Simulation summary

At the r²SCAN+SOC level, electrons in Zn4P6ON12 in I-43m shows a thermoelectric power at 600 K and a carrier density of 1e+18 cm⁻³ of -656 μV K⁻¹, a thermoelectric power at 600 K and a carrier density of 1e+19 cm⁻³ of -458 μV K⁻¹, a thermoelectric power at 600 K and a carrier density of 1e+20 cm⁻³ of -263 μV K⁻¹ and a thermoelectric power at 600 K and a carrier density of 1e+21 cm⁻³ of -84 μV K⁻¹.
At the r²SCAN+rVV10 with HSE06 band edges level, interstitial arsenic (Asᵢ) in K₃AlAs₂ in P1̄ (in the growth environment that most promotes this defect) (remark: further charges may be stable) shows a formation energy at the VBM for charge state +1 of 0.91 eV, a formation energy at the VBM for charge state 0 of 0.36 eV, a formation energy at the VBM for charge state -1 of 0.97 eV, a formation energy at the VBM for charge state -2 of 2.80 eV and a formation energy at the VBM for charge state -3 of 4.16 eV.
At the r²SCAN+rVV10 level, BaSrAsI in R3m shows a second-order elastic constant C11 of 55.9 GPa, a second-order elastic constant C12 of 16.5 GPa, a second-order elastic constant C13 of 19.2 GPa, a second-order elastic constant C33 of 43.0 GPa, a second-order elastic constant C44 of 19.2 GPa and a second-order elastic constant C14 of 6.3 GPa.
According to DFT (r2SCAN), AgMg₂AlS₄ in I4̄2m has an energy separation between the two highest valence bands of 0.43 eV.
According to DFT (r2SCAN), NbNiAl in Imma has a log-log slope of magnetic moment versus volume of 1.44 and a K of 187 GPa.
At the r²SCAN+U+rVV10 level, Rb₂WCl₆ in C2/m shows a spacing between the uppermost valence band and the next one of like spin of 0.06 eV.
According to hybrid DFT (HSE06), a complex of yttrium on the titanium site and nitrogen on the oxygen site (Y(Ti)–N(O)) in anatase TiO₂ has a metastable (0/−1) charge transition level above the VBM of 2.42 eV, a metastable (0/−1) charge transition level below the CBM of 1.23 eV, a metastable (−1/−2) charge transition level above the VBM of 2.13 eV and a metastable (−1/−2) charge transition level below the CBM of 1.51 eV.
According to DFT (r2SCAN), the neutral antimony vacancy (V(Sb)) (site 2 of 3) in Sr₂PtNi₃Sb₄ in P4̄m2 (30-atom cell, μi = μi(pure element)) has an energy of formation of 1.42 eV.
According to PBEsol+SOC, La2Au3GaAl4 in P-4m2 has a Tc using a Morel–Anderson pseudopotential μ* of 0.10 of 0.33 K and a Tc using a Morel–Anderson pseudopotential μ* of 0.16 of 0.00 K.
According to r²SCAN+rVV10 with HSE06 band edges, Ge₂ON₂(110) deposited on ferroelectric orthorhombic HfO₂(210) has a valence band offset (Ge₂ON₂ relative to HfO₂) of -0.16 eV and a conduction band offset (Ge₂ON₂ relative to HfO₂) of -1.74 eV.
At the DFT (r2SCAN) level, Ca₂AsPO₇ in Cm (remark: signs depend on the cell's orientation) shows a linear electro-optic coefficient r42 of -0.37 pm/V, a linear electro-optic coefficient r13 of 0.28 pm/V, a linear electro-optic coefficient r51 of -0.16 pm/V and a linear electro-optic coefficient r33 of 0.05 pm/V.
At the optB88-vdW level, NbMoAl6 in P4/mmm (-4.5% uniaxial strain along [001]) shows an atomic volume of 15.2 Å^3/atom.